Simulation summary

Sc2SbTe (P4/mmm)
functional: Eliashberg theory (on r2SCAN's linear response, with PBEsol's spin-orbit correction)
Sommerfeld coefficient γ (r2SCAN, SOC-corrected where applicable): 5.96 mJ/(mol K²)
r2SCAN superconducting critical temperature from the anisotropic Eliashberg equations with any spin–orbit coupling (SOC) correction applied: 0.4 K
λep: 0.31
isotropic Eliashberg Tc: 0.0 K
λ⟨ω²⟩ (r2SCAN, with any SOC correction): 103 meV²
r2SCAN logarithmically averaged phonon energy ħω_log, with the spin-orbit coupling correction if any: 16.0 meV

Zr2NbC3 (P63/mmc), spin-orbit: if heavy
functional: r2SCAN with the coupling to phonons
Sommerfeld coefficient γ (r2SCAN, SOC-corrected where applicable): 16.84 mJ/(mol K²)

Y2CuTe (#63)
functional: Eliashberg theory (on r2SCAN's linear response, with PBEsol's spin-orbit correction)
Sommerfeld coefficient γ (r2SCAN, SOC-corrected where applicable): 5.72 mJ/(mol K²)
r2SCAN superconducting critical temperature from the anisotropic Eliashberg equations with any spin–orbit coupling (SOC) correction applied: 0.4 K
λep: 0.42
Tc from the isotropic Eliashberg equations using r2SCAN with any SOC correction applied: 0.2 K
clean-limit London penetration depth (r2SCAN, with any spin-orbit correction): 102 nm
ξ_clean (r²SCAN, incl. spin-orbit coupling correction, if any): 1627 nm